DFT results

We ran DFT (r2SCAN) on Ba(PF6)F (P-1) and found that its temperature derivative of the valence band maximum energy at 300 K without thermal expansion is 1.25 meV/K, its zero-point renormalization of the valence band maximum at fixed lattice parameters is 511 meV and its electron–phonon renormalisation of the valence band maximum at 300 K with fixed lattice parameters is 782 meV.
We ran DFT (r2SCAN) on Ga$_{16}$Ni$_{7}$Ti$_{6}$ (Fm$\bar{3}$m) and found that its calculated E$_{g}$ is 0.0 eV.
When Au$_{2}$Pd$_{3}$Ti (Cmmm) is calculated with DFT (LDA), the calculated E$_{g}$ is 0.0 eV.
When Ag$_{2}$SrF$_{6}$ (P2$_{1}$/m) is calculated with DFT (r2SCAN), the energy above the ground-state hull is 66 meV atom⁻¹, the cohesion energy is 3.67 eV atom⁻¹ and the density is 5.19 g/cm³.
We ran r²SCAN with spin–orbit coupling on KLaC$_{2}$O$_{6}$ (C2/c) and found that its energy separation of the spin-split valence bands is 0.00 meV, its spin-splitting parameter α of the valence band is 0.00 eV Å, its spin-splitting energy ΔE (CB) is 0.00 meV and its spin-splitting coefficient α for conduction electrons is 0.00 eV Å.
We ran DFT (r2SCAN) on ScYTe (P4/nmm) and found that its c$_{33}$ is 117.4 GPa, its c$_{44}$ is 43.58 GPa, its Poisson's ratio (Voigt–Reuss–Hill average) is 0.274, its aggregate compressional wave velocity V$_{P}$ is 4.618 km s⁻¹, its isotropic aggregate V$_{S}$ is 2.576 km s⁻¹ and its Debye temperature Θ$_{D}$ from the average sound velocity is 291.5 K.
When LiBaPuO3 (P21/m) is calculated with DFT (r2SCAN), the electron effective mass m$_{e}$* along the b direction is 0.41 mₑ, the electron effective mass in a direction tilted 8 degrees from the c axis is 0.51 mₑ and the effective electron mass at 8° to the a* axis is 5.1 mₑ.
We ran DFT (r2SCAN) on Cu$_{2}$LaSiP (I4mm) and found that its lanthanum 5d density of states at the Fermi energy per eV per lanthanum atom is 0.30, its lanthanum 4f density of states at the Fermi energy per eV per lanthanum atom is 0.094, its copper 3d density of states at the Fermi energy per eV per copper atom is 0.064, its silicon 3p density of states at the Fermi energy per eV per silicon atom is 0.21 and its phosphorus 3p density of states at the Fermi energy per eV per phosphorus atom is 0.12.
We ran DFT (r2SCAN) on CuMnRhSe4 (Imma) and found that its ρλ product along the least favorable axis is 47.8 ×10⁻¹⁶ Ω m² and its transport spin polarization P$_{t}$ is 86 %.
When InPdNb$_{4}$ (Cmmm) is calculated with DFT (r2SCAN), the bulk elastic modulus is 164 GPa.
When Mn$_{3}$O$_{5}$B (Pbam) is calculated with r²SCAN+U and HSE06, the wavenumber of the highest-lying longitudinal polar phonon is 1312 cm^-1.
When RuLiNaO$_{3}$ (C2/m) is calculated with DFT (r2SCAN), the energy above the ground-state hull is 6 meV atom⁻¹, the cohesion energy is 4.54 eV atom⁻¹ and the density is 4.87 g/cm³.
When WTi$_{2}$C$_{2}$ (R3m) is calculated with DFT-PBEsol, the lowest optical phonon frequency at Γ (imaginary shown as negative) is 133.8 cm^-1.
When a film of strontium manganite (100) on silicon (100) is calculated with r²SCAN+rVV10 with HSE06 band edges, the VBO (SrMnO$_{3}$ − Si) is -1.48 eV and the CBO (SrMnO$_{3}$ − Si) is -0.645 eV.
When AlSrSb (Pnma) is calculated with r²SCAN+rVV10, the ρλ product along the least favorable axis is 444 ×10⁻¹⁶ Ω m².
We ran DFT (r2SCAN) on Mn2AuC (R-3m) and found that its reflectance trough wavelength is 420 nm and its reflectance at the local minimum of the reflection spectrum is 42 %.
When PtPd$_{3}$Ti$_{4}$Ge$_{4}$ (P$\bar{4}$3m) is calculated with BEEF-vdW, the bulk elastic modulus is 128 GPa.
We ran DFT (r2SCAN) on AuRh$_{2}$La$_{2}$ (P4/mbm) and found that its DOS at the Fermi level (SOC included) is 0.62 per eV per atom.
When Pt$_{3}$Rh$_{4}$Fe$_{2}$ (P$\bar{1}$) is calculated with DFT (r2SCAN), the ρλ product along the least favorable axis is 13.9 ×10⁻¹⁶ Ω m².
When silicon-site germanium (site 3 of 3) in NbSi$_{7}$C$_{8}$ (P$\bar{4}$m2) (1 of 14 replaced) is calculated with hybrid DFT (HSE06), the average DOS within approximately ±0.4 eV of the Fermi level is 0.215 states/eV per atom.
We ran r²SCAN+rVV10 shifted to the HSE06 gap on C$_{5}$H$_{11}$NO$_{2}$ (Pnma) and found that its static index of refraction (electronic only) is 1.59, its electronic dielectric constant is 2.52, its n at 589 nm is 1.60, its Δn(λ → ∞) is 0.085, its 589 nm birefringence is 0.091 and its Abbe number V$_{d}$ is 68.
When Fe$_{4}$ReV (F$\bar{4}$3m) ((001)-plane biaxial strain: -2%) is calculated with PBEsol+DMFT, the largest paramagnetic-state d-shell local moment at long times is 0.596 μB, the largest equal-time local magnetic moment of any d shell is 1.886 μB and the QP mass enhancement is 1.690.
We ran DFT-PBEsol on In$_{2}$B (C2) and found that its volume per atom is 19 Å³/atom.
When GaMoNbC (P6$_{3}$mc) is calculated with DFT (r2SCAN), the CIELAB lightness is 73, the CIELAB a* is 2, the b* (CIELAB color) is -5 and the colour coordinate C* (CIELAB) is 6.
When C$_{18}$H$_{34}$Ge$_{4}$S$_{2}$ (P$\bar{1}$) is calculated with r²SCAN+rVV10, the energy spacing of the two uppermost valence bands is 0.93 eV.
When C10H10F2S2 (P-1) is calculated with r²SCAN+rVV10, the 2p orbital population per F atom (occupied states) is 5.3 and the normalized first moment of the occupied F 2p projected density of states about the VBM is -6.53 eV.
We ran hybrid DFT (HSE06) on strontium superoxide (C2/c) (remark: doubtful) and found that its calculated E$_{g}$ is 0.6 eV.
When Tl$_{2}$HgSe$_{2}$O$_{6}$ (R$\bar{3}$m) is calculated with DFT (r2SCAN), the EFG asymmetry parameter η at the Tl site is 0.00, the selenium electric field gradient (V$_{zz}$) is -32.5 ×10²¹ V/m², the EFG asymmetry parameter η at the Se site is 0.00, the oxygen electric field gradient (V$_{zz}$) is 12.9 ×10²¹ V/m² and the EFG asymmetry parameter η at the O site is 0.28.
We ran DFT (LDA) on Na2LiSbSe4 (I-4) (remark: doubtful: it relaxed to a cell whose proportions differ from the given one's by over 8%) and found that its heat of formation is -0.7 eV atom⁻¹.
When holes in BaHCl (P4/nmm) is calculated with HSE06 with spin–orbit coupling, the maximum PF/τ at 300 K is 16 ×10¹⁰ W/(m K² s), the maximum PF/τ at 600 K is 29 ×10¹⁰ W/(m K² s) and the maximum PF/τ at 900 K is 32 ×10¹⁰ W/(m K² s).
When TaCrCa$_{2}$O$_{6}$ (P2$_{1}$/m) is calculated with r²SCAN+U, the elastic tensor component C$_{44}$ is 112 GPa, the elastic tensor component C$_{55}$ is 117 GPa, the elastic tensor component C$_{66}$ is 99.0 GPa, the elastic tensor component C$_{15}$ is 3.6 GPa, the elastic tensor component C$_{25}$ is -4.3 GPa and the elastic tensor component C$_{35}$ is 1.5 GPa.
We ran r²SCAN shifted to the HSE06 gap with spin–orbit coupling on AcTeCl (P4/nmm) and found that its static index of refraction (electronic only) is 2.52, its electronic dielectric constant is 6.35, its n at 589 nm is 2.72, its Δn(λ → ∞) is 0.142, its 589 nm birefringence is 0.226 and its photon energy hν at the 1 per micron onset of direct absorption is 2.04 eV.